## Cu4CaP2 in R-3m, No. 166
hybrid DFT (HSE06) results
lowest optical phonon at the zone centre (negative if imaginary): 84.96 cm⁻¹

## alpha-V2C
DFT (r2SCAN) results
density: 5.84 g/cm³
energy above competing phases: 9 meV/atom
cohesive energy: 6.22 eV/atom
states at Fermi level: 0.46 per eV per atom
expt.: V2C (phase not stated): density 5.75 g/cm³ (X-ray)

## UBe2RbCl8 in R-3, No. 148
hybrid DFT (HSE06) results
sizes of the largest moments within atomic spheres (U): 2.74 μB

## α-Al2O3, nitrogen–zinc complex (N_{O}–Zn_{Al})
DFT (r2SCAN) results
lowest energy found relative to the nearest pair (charge -2, 3.22 Å apart): -0.26 eV
lowest energy found relative to the nearest pair (charge -2, 3.43 Å apart): -0.35 eV
lowest energy found relative to the nearest pair (charge -2, 3.56 Å apart): -0.26 eV
lowest energy found relative to the nearest pair (charge -2, 3.86 Å apart): -0.16 eV
lowest energy found relative to the nearest pair (charge -2, 4.16 Å apart): -0.16 eV
lowest energy found relative to the nearest pair (charge -2, 4.33 Å apart): -0.25 eV

## cubic perovskite VKF3, neutral vacant vanadium site, supercell size: 40 atoms, reference: pure elements
r2SCAN+rVV10 results
remark: not the ground state; doubtful: the run may have ended in a false, metastable or unconverged electronic or spin state
formation energy: 0.91 eV

## Mo2Ag3O8 in Cmce, No. 64
DFT (r2SCAN) results
mean Bader basin volume (Ag): 16.7 Å³
mean Bader basin volume (Mo): 11.4 Å³
mean Bader basin volume (O): 15.1 Å³

## ordered NaAl0.5Ga0.5S2 in I-4, No. 82
DFT (r2SCAN) results
remark: without LO-TO splitting
highest zone-center phonon frequency: 451 cm⁻¹

## AlCoFe6 in P4/mmm, No. 123
DFT (r2SCAN) results
remark: metallic, and in good metals electrons carry most of the heat
bulk over shear modulus: 1.93
longitudinal sound speed: 6.32 km/s
transverse sound speed: 3.50 km/s
mean sound speed: 3.90 km/s
Debye temperature: 509 K
minimum lattice thermal conductivity: 1.4 W/(m K)